Calculated properties

formula, space group, functional, result
ZrS2, No. 62, r2SCAN+D3(BJ)-ATM, volume of the conventional unit cell (12 atoms) 215.2 Å³
ordered Ge0.5Sn0.5O, No. 99, PBEsol, volume of the conventional unit cell (4 atoms) 61.41 Å³
Y6Pd16Ga7, No. 225, r²SCAN, volume of the conventional unit cell (Z = 4) 2010 Å³
B2 AlRu, -, revPBE, volume of the conventional unit cell 27.50 Å³; number of formula units Z 1
Rh2NiGe, No. 123, PET-OMat-S (machine-learned potential), volume of the conventional unit cell (Z = 1) 53.23 Å³; volume per atom 13.31 Å³
UGa2Al, No. 123, r²SCAN, volume of the conventional unit cell 77.36 Å³; number of formula units Z 1; volume per atom 19.34 Å³
MoRh4, No. 87, r²SCAN, volume of the conventional unit cell (10 atoms) 140.2 Å³
HfNbO4, No. 88, MACE-MPA-0 (machine-learned potential), volume of the conventional unit cell (24 atoms) 268.5 Å³
AlTaO4, Pbcn, PBE, volume of the conventional unit cell (Z = 4) 245.2 Å³
MnSO4, Cmcm, PBE+U, volume of the conventional unit cell (24 atoms) 295.4 Å³
CaAg2Zn3, No. 191, PBEsol, volume of the conventional unit cell 107.9 Å³; number of atoms in the cell 6
Au2ZnSiTe4, I-42m, OFR2, volume of the conventional unit cell 460.7 Å³; number of formula units Z 2
Y3IrZn2, No. 123, HSE06, volume of the conventional unit cell (Z = 1) 132.0 Å³
L12 Pt3In, No. 221, revPBE, volume of the conventional unit cell (4 atoms) 67.22 Å³; volume per atom 16.81 Å³
NaCd2, No. 227, r²SCAN, volume of the conventional unit cell (24 atoms) 588.2 Å³
Ge7P16Se7, No. 6, r2SCAN+rVV10, volume of the conventional unit cell (60 atoms) 1321 Å³
URuB4, No. 65, SevenNet-l3i5 (machine-learned potential), volume of the conventional unit cell (24 atoms) 243.2 Å³
TaZn2Ga, No. 123, r²SCAN, volume of the conventional unit cell 59.36 Å³; number of formula units Z 1
Mg3P2, No. 206, r2SCAN+rVV10, volume of the conventional unit cell 1722 Å³; number of formula units Z 16
W2MoO9, No. 123, PBEsol, volume of the conventional unit cell (Z = 1) 164.9 Å³
PdAl, No. 166, AM05, volume of the conventional unit cell (hexagonal axes) 86.64 Å³; number of formula units Z 3
Ir2Ni, No. 164, LDA, volume of the conventional unit cell (Z = 1) 38.58 Å³
Cu2Ge2O5, No. 5, r²SCAN, volume of the conventional unit cell 1317 Å³; number of atoms in the cell 126; volume per atom 10.45 Å³
La16Al13, P-62m, r²SCAN, volume of the conventional unit cell (Z = 1) 820.4 Å³
HfZrN2, P4/mmm, AM05, volume of the conventional unit cell 46.07 Å³; number of formula units Z 1
FeCrTeO6, No. 102, r2SCAN+U, volume of the conventional unit cell (18 atoms) 191.2 Å³
Ba, Im-3m, LDA, volume of the conventional unit cell 107.6 Å³; number of atoms in the cell 2
NiZn2Cu4, No. 160, PET-OMat-S (machine-learned potential), volume of the conventional unit cell (hexagonal axes) 259.1 Å³; number of atoms in the cell 21
Ba2ZnP2, No. 72, r²SCAN, volume of the conventional unit cell (20 atoms) 573.8 Å³
YPt6Sb, No. 123, HISS, volume of the conventional unit cell (8 atoms) 132.4 Å³
Lu7Y8CoO16(O2)8, No. 8, r²SCAN, volume of the conventional unit cell 1183 Å³; number of formula units Z 2; volume per atom 12.32 Å³
γ-P3N5, -, r²SCAN, volume of the conventional unit cell 149.9 Å³; number of atoms in the cell 16; volume per atom 9.370 Å³